* Ba2BiAs2 (Immm): r²SCAN+rVV10 interband ε2 (0.5 eV) 9.1, interband ε2 (0.75 eV) 7.7, interband ε2 (1 eV) 11, interband ε2 (1.25 eV) 17, interband ε2 (1.5 eV) 14, interband ε2 (2 eV) 10
* ScAgGa (P63/mmc): r2SCAN interband ε2 (0.5 eV) 15, interband ε2 (0.75 eV) 5.5, interband ε2 (1 eV) 11, interband ε2 (1.25 eV) 26, interband ε2 (1.5 eV) 21, interband ε2 (2 eV) 13